According to r2SCAN+rVV10, TaNb3Te8 in P-6m2 has a normalized volume derivative of the magnetic moment, (V/M)(dM/dV) of 2.52 and an incompressibility K of 25.5 GPa.
According to r2SCAN+rVV10, Tb6FeSb2 in P-62m (remark: 4f moments left out) has a normalized volume derivative of the magnetic moment, (V/M)(dM/dV) of 0.87 and an incompressibility K of 63.4 GPa.
According to r2SCAN, Ti2CrPt9 in P4/mmm has a normalized volume derivative of the magnetic moment, (V/M)(dM/dV) of 0.47 and an incompressibility K of 248 GPa.
According to r2SCAN, NdNi4Cd in F-43m (remark: 4f moments left out) has a normalized volume derivative of the magnetic moment, (V/M)(dM/dV) of 2.22 and an incompressibility K of 136 GPa.